Compound & Space group & Functional & Calculated smallest valence-to-conduction band gap at the same k-point [eV] \\
\hline
trigonal InMoO$_4$ & P-3m1, #164 & HSE06 & 4.728 \\